DFT results

Within r2SCAN+U, dolomite-type MnSn(BO3)2 (absolute temperature 600 K) is found to have a κ_lat of 5.3 W/(m K), a lattice thermal conductivity κ_pure of isotopically pure material of 5.5 W/(m K), a κ_lat (grain size 100 nm) of 4.1 W/(m K), a thermal diffusivity due to phonons of 1.5 mm²/s, a volumetric heat capacity at constant volume of 3.46 MJ/(m³ K) and a C_v-weighted anharmonic phonon linewidth as % of frequency of 2.5.
Within r²SCAN, Zn2VN3 [Cmc21, No. 36] (absolute temperature 600 K) is found to have a κ_lat of 12 W/(m K), a lattice thermal conductivity κ_pure of isotopically pure material of 12 W/(m K), a κ_lat (grain size 100 nm) of 6.0 W/(m K), a thermal diffusivity due to phonons of 3.6 mm²/s, a volumetric heat capacity at constant volume of 3.30 MJ/(m³ K) and a C_v-weighted anharmonic phonon linewidth as % of frequency of 2.9.
Sc2Se3 [R-3, No. 148] (absolute temperature 600 K) was studied in r²SCAN, where its κ_lat (a axis) equals 2.4 W/(m K), its b-axis lattice thermal conductivity equals 2.4 W/(m K) and its LTC along the c-axis equals 1.7 W/(m K).
Within r²SCAN, Cu2MnSiS4 [I-42m, No. 121] (absolute temperature 300 K) is found to have a κ_lat (a axis) of 5.7 W/(m K), a b-axis lattice thermal conductivity of 5.7 W/(m K) and a LTC along the c-axis of 5.3 W/(m K).
Within r²SCAN, Hf2ZrPt4Sb4 [I-42m, No. 121] (absolute temperature 300 K) is found to have a κ_lat of 8.2 W/(m K), a lattice thermal conductivity κ_pure of isotopically pure material of 8.3 W/(m K), a κ_lat (grain size 100 nm) of 4.1 W/(m K), a thermal diffusivity due to phonons of 4.8 mm²/s, a volumetric heat capacity at constant volume of 1.73 MJ/(m³ K) and a C_v-weighted anharmonic phonon linewidth as % of frequency of 0.48.
Bi2Ge3Te6 [R3m, No. 160] (absolute temperature 600 K) was studied in r2SCAN+rVV10 (remark: metallic, and in good metals electrons carry most of the heat; the lattice part leaves out scattering by electrons, so may be too high), where its κ_lat (a axis) equals 0.92 W/(m K) and its b-axis lattice thermal conductivity equals 0.92 W/(m K).
Ba4Mn3ZrO12 [R-3m, No. 166] (absolute temperature 300 K) was studied in r2SCAN+U, where its κ_lat equals 5.4 W/(m K), its lattice thermal conductivity κ_pure of isotopically pure material equals 5.5 W/(m K), its κ_lat (grain size 100 nm) equals 3.8 W/(m K), its thermal diffusivity due to phonons equals 2.2 mm²/s, its volumetric heat capacity at constant volume equals 2.45 MJ/(m³ K) and its C_v-weighted anharmonic phonon linewidth as % of frequency equals 1.4.
Within r2SCAN+U, MnSnF6 [R-3, No. 148] (absolute temperature 300 K) is found to have a κ_lat (a axis) of 3.2 W/(m K), a b-axis lattice thermal conductivity of 3.2 W/(m K) and a LTC along the c-axis of 4.5 W/(m K).
CeSe2S [P21/m] (at 600 K) was studied in r2SCAN+rVV10, where its b-axis lattice thermal conductivity equals 1.3 W/(m K).
ScInS3 [P21/m, No. 11] (absolute temperature 300 K) was studied in r2SCAN+rVV10, where its κ_lat equals 1.9 W/(m K), its lattice thermal conductivity κ_pure of isotopically pure material equals 1.9 W/(m K), its κ_lat (grain size 100 nm) equals 1.5 W/(m K), its thermal diffusivity due to phonons equals 1.3 mm²/s, its volumetric heat capacity at constant volume equals 1.53 MJ/(m³ K) and its C_v-weighted anharmonic phonon linewidth as % of frequency equals 4.3.
FeAuO4 [I41md, No. 109] (absolute temperature 300 K) was studied in r2SCAN+U, where its κ_lat (a axis) equals 15 W/(m K), its b-axis lattice thermal conductivity equals 15 W/(m K) and its LTC along the c-axis equals 17 W/(m K).
Within r²SCAN, LiUN2 [I41/amd] (at 300 K) is found to have a κ_lat of 11 W/(m K), a lattice thermal conductivity κ_pure of isotopically pure material of 11 W/(m K), a κ_lat (grain size 100 nm) of 5.4 W/(m K), a thermal diffusivity due to phonons of 4.2 mm²/s, a volumetric heat capacity at constant volume of 2.52 MJ/(m³ K) and a C_v-weighted anharmonic phonon linewidth as % of frequency of 2.5.